[hybrid DFT (HSE06)] ordered Ba0.5Sr0.5NbO3 [No. 225]: formation energy = -2.9 eV atom⁻¹